{"formula": "BaVF6", "sg": "R-3", "xc": "r2SCAN", "remark": "another spin order may be lower", "total magnetic moment [μB/formula unit]": 1.00}
{"formula": "magnesium germanium nitride", "sg": "I-42d", "xc": "r²SCAN+rVV10", "magnetic moment [μB per formula unit]": 0.00}
{"formula": "potassium blue bronze (K3Mo10O30)", "xc": "r²SCAN+D3", "total spin moment per formula unit [μB]": 0.00}
{"formula": "CuAlGe", "sg": "R-3m", "xc": "r2SCAN", "net magnetic moment [μB/formula unit]": 0.00}
{"formula": "NaV2O5F", "sg": "I212121", "xc": "r2SCAN", "magnetic moment per formula unit [μB]": 0.00}
{"formula": "Rb2Ga2B2P4O16(OH)2", "sg": "P1", "xc": "r2SCAN", "net magnetisation [μB per formula unit]": 0.00}
{"formula": "CuPS", "sg": "Pnma", "xc": "HSE06", "total magnetic moment [μB/formula unit]": 0.00}
{"formula": "NiCr2PaO8", "sg": "I-4m2", "xc": "r²SCAN+U", "magnetic moment [μB per formula unit]": 1.00}
{"formula": "MnFeO3", "sg": "R3c", "xc": "r2SCAN", "remark": "not the ground state", "magnetic moment [μB per formula unit]": 8.49}
{"formula": "Cs4KLiGa2F12", "sg": "R-3m", "xc": "r2SCAN", "net moment per formula unit [μB]": 0.00}
{"formula": "KPu2S3", "sg": "P63/mmc", "xc": "r²SCAN+rVV10", "magnetic moment per formula unit [μB]": 11.00}
{"formula": "Rh4Ni3Sn", "sg": "I4/mmm", "xc": "r2SCAN", "remark": "doubtful; another spin order may be lower", "magnetic moment per formula unit [μB]": 4.91}
{"formula": "CoCuAl2", "sg": "P-6m2", "xc": "rSCAN", "remark": "another spin order may be lower", "total magnetic moment per formula unit [μB]": 1.07}
{"formula": "ZrVRu2", "sg": "P4/mmm", "xc": "PBEsol", "remark": "another spin order may be lower", "net magnetisation [μB per formula unit]": 0.55}
{"formula": "KFe2F7", "sg": "I4/mmm", "xc": "r2SCAN", "net moment per formula unit [μB]": 0.00}
{"formula": "MnRh2Al4", "sg": "P4/mmm", "xc": "r2SCAN", "total spin moment [μB per formula unit]": 0.00}
{"formula": "BiFeO4", "sg": "I41md", "xc": "r²SCAN+U", "total spin moment [μB per formula unit]": 0.00}
{"formula": "Na4Ba5W7O28", "sg": "P2", "xc": "r2SCAN", "total magnetic moment per formula unit [μB]": 0.00}
{"formula": "Zr3GaC", "sg": "Pm-3m", "xc": "r2SCAN", "magnetic moment [μB per formula unit]": 0.00}
{"formula": "In2TeSe2", "sg": "I41md", "xc": "r²SCAN+rVV10", "magnetic moment per formula unit [μB]": 0.00}
{"formula": "Rb4MnBr7", "sg": "C2/m", "xc": "r²SCAN+U+rVV10", "net moment per formula unit [μB]": 0.00}
{"formula": "lanthanum dialuminide", "sg": "Cmmm", "xc": "r2SCAN", "total magnetization per formula unit [μ_B]": 0.00}
{"formula": "Y2MnPt9", "sg": "I4/mmm", "xc": "PBEsol", "remark": "not the ground state", "magnetic moment [μB/formula unit]": 4.18}
{"formula": "Ba3Al2Ge3", "sg": "Pnma", "xc": "r2SCAN", "total magnetic moment [μB per formula unit]": 0.00}
{"formula": "IrNi3Cu2", "sg": "P-3m1", "xc": "HSEsol", "remark": "another spin order may be lower", "net moment [μB/formula unit]": 3.86}
{"formula": "LaSc2Pd", "sg": "P4/mmm", "xc": "r2SCAN", "total spin moment [μB/formula unit]": 0.00}
{"formula": "ScBr2O4(ClO2)", "sg": "C2", "xc": "LDA", "total spin moment [μB per formula unit]": 0.00}
{"formula": "NiAl32Sb32", "sg": "P-43m", "xc": "r2SCAN", "magnetic moment [μB/formula unit]": 0.00}
{"formula": "Hf4C3Cl2", "sg": "P-3m1", "xc": "r²SCAN+D4", "total magnetization per formula unit [μ_B]": 0.00}
{"formula": "Cr2SbO5", "sg": "I41/amd", "xc": "r2SCAN", "remark": "another spin order may be lower", "magnetic moment [μB per formula unit]": 6.83}
{"formula": "inverse spinel magnesium orthotitanate", "sg": "Imma", "xc": "r²SCAN+U", "net magnetic moment [μB per formula unit]": 0.00}
{"formula": "NaCuMgTiO4", "sg": "P21/m", "xc": "r²SCAN+U", "total spin moment [μB per formula unit]": 0.00}